First-principles data

According to MACE-MPA-0 (machine-learned potential), Ta2NbWC2 (No. 156) has a conventional cell volume (Z = 1) of 81.44 Å³.
At the PET-MAD-S 1.6 (machine-learned potential) level, NaCuSe (No. 129) shows a unit-cell volume of 111.5 Å³ and a number of formula units Z of 2.
According to DFT (PBE), LiNiGa2 (No. 225) has a cell volume V of 207.5 Å³ and a number of formula units Z of 4.
According to r2SCAN meta-GGA, hexagonal InGaO3 has a unit cell volume of 115.0 Å³ and a number of formula units Z of 2.
At the r2SCAN meta-GGA level, Rb2K(CO3)F (No. 5) shows a unit-cell volume (32 atoms) of 570.6 Å³.
According to GFN1-xTB (tight binding), SiGe (No. 186) has a volume of the conventional unit cell of 277.7 Å³ and a number of formula units Z of 6.
According to DFT (PBE), Li3PtSi (No. 160) has a cell volume V (hexagonal axes, Z = 3) of 208.4 Å³ and a volume per atom of 13.89 Å³.
According to r2SCAN meta-GGA, ScInBiO2 (No. 107) has a unit cell volume (10 atoms) of 182.8 Å³ and a volume per atom of 18.28 Å³.
According to SevenNet-l3i5 (machine-learned potential), Ti6Al2C (Fm-3m) has a unit cell volume (36 atoms) of 566.2 Å³.
At the r2SCAN meta-GGA level, scheelite-type CaWO4 shows a unit cell volume (24 atoms) of 311.7 Å³.
At the r2SCAN meta-GGA level, Al4SiC4 (No. 58) shows a volume of the unit cell (Z = 4) of 401.0 Å³.
According to HSEsol, B2 RuAl has a conventional cell volume of 25.82 Å³, a number of atoms in the cell of 2 and a volume per atom of 12.91 Å³.
According to N12, BeCu3S4 (No. 215) has a volume of the unit cell (Z = 1) of 129.1 Å³ and a volume per atom of 16.14 Å³.
At the SG4 level, La4Pt4MgCd (C2/m) shows a conventional cell volume (20 atoms) of 461.4 Å³.
According to r2SCAN+rVV10, TiTaC2 (No. 160) has a unit cell volume (hexagonal axes, 12 atoms) of 130.7 Å³.
According to PET-OMat-S (machine-learned potential), Al3BP4 (No. 215) has a unit cell volume of 146.8 Å³ and a number of formula units Z of 1.